Computed values

At the HSE06+SOC level, holes in orthorhombic sodium hydroxide shows a max. power factor/τ (T = 300 K) of 29 ×10¹⁰ W/(m K² s), a max. power factor/τ (T = 600 K) of 58 ×10¹⁰ W/(m K² s) and a max. power factor/τ (T = 900 K) of 75 ×10¹⁰ W/(m K² s). According to HSE06+SOC, electrons in CuAlCOCl4 (P-1) (remark: The electrons are so heavy that they may hop rather than move in bands, which the calculation assumes) has a max. power factor/τ (T = 300 K) of 5.5 ×10¹⁰ W/(m K² s), a max. power factor/τ (T = 600 K) of 5.4 ×10¹⁰ W/(m K² s) and a max. power factor/τ (T = 900 K) of 4.7 ×10¹⁰ W/(m K² s).